[PBEsol] PtMo (space group Pmma): conventional cell volume = 59.50 Å³, number of atoms in the cell = 4, volume per atom = 14.88 Å³
[HSE06] Pd3PtNb2 (space group Pmm2): conventional cell volume (6 atoms) = 92.86 Å³
[PBEsol] GaAl3Sb2As2 (space group Fmm2): conventional cell volume = 850.0 Å³, number of formula units Z = 4
[EAM (force field)] Ni2Pd5Ag3 (space group Pm): conventional cell volume = 147.9 Å³, number of formula units Z = 1
[r2SCAN] Tm3GeC (space group Cmcm): conventional cell volume = 415.0 Å³, number of formula units Z = 4, volume per atom = 20.75 Å³
[PBEsol] PbSi2Ge3 (space group Cm): conventional cell volume = 582.0 Å³, number of formula units Z = 4
[LDA] In5P2As2Sb (space group I-4m2): conventional cell volume = 550.8 Å³, number of formula units Z = 2
[HSE03] Sr2PtAgN (space group P4/mmm): conventional cell volume (Z = 1) = 113.8 Å³, volume per atom = 22.75 Å³
[r2SCAN] Cu3PdSr4 (space group P-6m2): conventional cell volume (8 atoms) = 254.3 Å³
[r2SCAN] zinc diarsenide (ZnAs2) (space group P43212): conventional cell volume (Z = 8) = 559.5 Å³, volume per atom = 23.31 Å³
[LDA] HgF (space group I4/mmm): conventional cell volume (8 atoms) = 136.0 Å³
[HSE06] In5PAsSb3 (space group R3m): conventional cell volume (hexagonal axes) = 953.8 Å³, number of formula units Z = 3